Computed values

We ran r²SCAN on tetragonal Sn4ZnRh3Sr2 in P-4m2 and found that its Fermi-level DOS projected onto Sr 4d orbitals (per eV per Sr atom) is 0.55, its Fermi-level DOS projected onto Rh 4d orbitals (per eV per Rh atom) is 0.74, its Fermi-level DOS projected onto Zn 3d orbitals (per eV per Zn atom) is 0.014, its Fermi-level DOS projected onto Sn 5s orbitals (per eV per Sn atom) is 0.050 and its Fermi-level DOS projected onto Sn 5p orbitals (per eV per Sn atom) is 0.56.
When monoclinic ZnGa2Ni6 in C2/m is calculated with r2SCAN+rVV10 (remark: doubtful: it includes the strain energy of another functional's geometry), the heat of formation is -0.18 eV per atom.
We ran r²SCAN on Sr2PbO4 in P21/m and found that its conduction-band effective mass is 0.53 m0.
When hexagonal AuYGe in P6_3mc is calculated with MACE-MPA-0 (machine-learned potential), the heat of formation is -0.85 eV per atom.
When monoclinic Cu3B2P3O15H3 in Cc is calculated with r2SCAN+U, the average QTAIM atomic volume of Cu is 9.6 Å3, the average QTAIM atomic volume of H is 1.6 Å3, the average QTAIM atomic volume of B is 1.1 Å3, the average QTAIM atomic volume of P is 2.7 Å3 and the average QTAIM atomic volume of O is 13.7 Å3.
We ran r2SCAN+rVV10 on monoclinic C2H6BaN8O4 in C2/c and found that its single-crystal elastic constant C44 is 12.2 GPa, its single-crystal elastic constant C55 is 24.6 GPa, its single-crystal elastic constant C66 is 9.9 GPa, its single-crystal elastic constant C15 is 13.7 GPa, its single-crystal elastic constant C25 is -0.7 GPa and its single-crystal elastic constant C35 is -1.6 GPa.
When Mo4InC2As in P-6m2 is calculated with r2SCAN-L, the mean density of states in a window of roughly ±0.2 eV centred on EF is 0.625 states/eV per atom.
We ran LDA+U on rhombohedral VCu3O3Te in R3m and found that its conduction-band effective mass is 2.59 m0.
When monoclinic ordered In0.5Ga0.25Al0.25As0.75P0.25 in Cm (+2% (001) biaxial strain) is calculated with HSE06, the minimum optical phonon frequency ω_min at the Γ point (imaginary modes negative) is 57.94 cm⁻¹.
We ran rVV10 on orthorhombic CuSiSO2 in Pmc2_1 (at p = 1 GPa) (remark: doubtful: the k-mesh, or the interpolation on it, may be too coarse) and found that its largest single-site spin moment (m_max) is 0.233 μB.
We ran r2SCAN+rVV10 on orthorhombic Sn2InNa2Cl7 in Imm2 and found that its NN Sn–Cl separation is 2.55 Å, its NN Na–Cl separation is 2.75 Å and its NN In–Cl separation is 3.09 Å.
We ran HSE06 on orthorhombic GaZnLa in Ima2 (remark: doubtful: it includes the strain energy of another functional's geometry) and found that its heat of formation is -0.61 eV per atom.
We ran r2SCAN+U on monoclinic Ba2VB2O6 in C2/m and found that its Ba-site Vzz is 16.5 ×10²¹ V/m², its ηQ(Ba) is 0.05, its absolute value of the nuclear quadrupole coupling constant of barium is 94.3 MHz, its Ba NQR frequency ν_NQR (highest line) is 47.2 MHz, its V-site Vzz is 1.52 ×10²¹ V/m² and its ηQ(V) is 0.11.
We ran r2SCAN+rVV10 on amorphous Ta55Al18Nb16Hf11 oxide (remark: a learned potential made the glass) and found that its ε∞ is 4.06 and its static dielectric constant is 16.1.
We ran r2SCAN+rVV10 on tetragonal CrCu2S4 in I-42m (at a temperature of 300 K) and found that its third- to second-order force ratio F3/F2 in percent at classical thermal displacements is 17, its percent of heat-carrying phonon scattering due to four-phonon processes is 9 and its percentage contribution of tunneling to thermal conductivity is 2.
When monoclinic AuAgTeSe3 in P2_1/m is calculated with r2SCAN with spin–orbit coupling (remark: The undoped crystal's own electrons and holes change the coefficient by 10 μV/K or more up to 10¹⁹ per cm³ at 300 K, up to 10²⁰ at 600 K and up to 10²⁰ at 900 K, and the second set's often at heavier doping and lower temperature too. Those values hang on the overlap, and on giving electrons and holes the same relaxation time. r2SCAN can close a real gap. HSE06 gives these bands a gap of 0.28 eV), the electrical conductivity per relaxation time σ/τ of the undoped material in its most conductive direction at 300 K is 2.2 ×10¹⁸ per Ω m s, the electrical conductivity per relaxation time σ/τ of the undoped material in its most conductive direction at 600 K is 4.8 ×10¹⁸ per Ω m s, the electrical conductivity per relaxation time σ/τ of the undoped material in its most conductive direction at 900 K is 8.5 ×10¹⁸ per Ω m s, the second-highest principal conductivity over scattering time at 300 K without doping is 1.8 ×10¹⁸ per Ω m s, the second-highest principal conductivity over scattering time at 600 K without doping is 3.9 ×10¹⁸ per Ω m s and the second-highest principal conductivity over scattering time at 900 K without doping is 7.3 ×10¹⁸ per Ω m s.
When tetragonal FeCdCaF6 in P4_2nm is calculated with r2SCAN+U, the 4d-projected electron count per Cd site in the occupied bands is 10, the barycentre of the filled part of the Cd 4d band referenced to the valence band edge Ev is -7.87 eV, the 3d-projected electron count per Fe site in the occupied bands is 6.1, the barycentre of the filled part of the Fe 3d band referenced to the valence band edge Ev is -3.29 eV, the 2p-projected electron count per F site in the occupied bands is 5.8 and the barycentre of the filled part of the F 2p band referenced to the valence band edge Ev is -4.98 eV.
We ran DD-RSH-CAM on substitutional Co on the Zn site in wurtzite-kesterite CZSiS and found that its (-1/0) CTL above the VBM is 3.55 eV and its (-1/0) CTL below the CBM is 0.19 eV.
We ran r2SCAN+rVV10 on rhombohedral TaSb3S8 in R-3m (at a temperature of 300 K) and found that its median vg of heat-carrying phonons along the κ_max direction is 2.5 km/s and its τ_median of heat carriers along the axis of largest κ is 16 ps.
When Ba2AuIn5 in Cmcm is calculated with r²SCAN, the interband ε2 at 0.5 eV is 65, the interband ε2 at 0.75 eV is 52, the interband ε2 at 1 eV is 31, the interband ε2 at 1.25 eV is 35, the interband ε2 at 1.5 eV is 26 and the interband ε2 at 2 eV is 21.
We ran r²SCAN on Ag2Ti4O9 in C2/m and found that its position of the strongest infrared absorption band is 459 cm⁻¹, its maximum IR mode intensity is 5345 km/mol, its total intensity of the IR-active modes is 20763 km/mol and its highest infrared-active longitudinal optical mode frequency is 1001 cm⁻¹.
When Tutton's salt Cs2Ni(SO4)2·6H2O is calculated with r2SCAN+U, the net magnetization is 0.06 μB/atom.
We ran HSE06 with spin–orbit coupling on free holes in orthorhombic germanium(IV) selenide (GeSe2) in Ibam and found that its 300 K Seebeck coefficient when doped to 1e+18 carriers per cubic centimeter is 440 μV/K, its 300 K Seebeck coefficient when doped to 1e+19 carriers per cubic centimeter is 251 μV/K, its 300 K Seebeck coefficient when doped to 1e+20 carriers per cubic centimeter is 132 μV/K and its 300 K Seebeck coefficient when doped to 1e+21 carriers per cubic centimeter is 86 μV/K.
When Nb2W3Mo6 in C2/m is calculated with r²SCAN, the Fermi-level DOS projected onto Nb 4d orbitals (per eV per Nb atom) is 0.41, the Fermi-level DOS projected onto W 5d orbitals (per eV per W atom) is 0.37 and the Fermi-level DOS projected onto Mo 4d orbitals (per eV per Mo atom) is 0.41.
We ran r²SCAN on tetragonal AlFe14Si in P4/mmm and found that its Al-site Vzz is 0.19 ×10²¹ V/m², its ηQ(Al) is 0.00, its absolute value of the nuclear quadrupole coupling constant of aluminum is 0.669 MHz, its Al NQR frequency ν_NQR (highest line) is 0.201 MHz, its Si-site Vzz is 0.28 ×10²¹ V/m² and its ηQ(Si) is 0.00.
We ran r2SCAN+U on rhombohedral In2NiGeO6 in R3 (at a temperature of 600 K) and found that its phonon thermal conductivity is 5.0 W/mK, its lattice thermal conductivity κl in the absence of isotopic disorder is 5.0 W/mK, its lattice thermal conductivity at a grain size of 100 nm is 3.5 W/mK, its lattice thermal diffusivity is 1.4 mm²/s, its CV/V is 3.51 MJ/(m³ K) and its heat-capacity-weighted anharmonic linewidth (% of frequency) is 3.8.
When tetragonal MnLa2BaS5 in I4/mcm is calculated with r²SCAN, the Ba c-axis RMS displacement at 298 K is 0.122 Å, the root-mean-square displacement of barium perpendicular to the c axis at 298 K is 0.113 Å, the La c-axis RMS displacement at 298 K is 0.095 Å, the root-mean-square displacement of lanthanum perpendicular to the c axis at 298 K is 0.087 Å, the Mn c-axis RMS displacement at 298 K is 0.080 Å and the root-mean-square displacement of manganese perpendicular to the c axis at 298 K is 0.101 Å.
We ran r²SCAN on rhombohedral ScTlF6 in R-3 (+3.6% axial strain along [0001] at fixed cross-section) and found that its total energy per atom referenced to zero strain is 3.685 meV per atom and its axial stress under uniaxial loading (tensile positive) is 2.164 GPa.
When Bi25FeO39 in R3 is calculated with r2SCAN+U, the 2p-projected electron count per O site in the occupied bands is 5.0 and the barycentre of the filled part of the O 2p band referenced to the valence band edge Ev is -2.42 eV.
We ran r²SCAN on a neutral Au vacancy in A15 V3Au in Pm-3n (Au-rich) (remark: ends as V on Au's site beside a vacancy of V) and found that its defect formation enthalpy ΔHf is 2.77 eV.
We ran r²SCAN on WNi6Al in P4/mmm and found that its heat of formation is -0.23 eV per atom.
We ran r²SCAN on tetragonal NiScB4 in I4/mmm and found that its B0 is 201 GPa.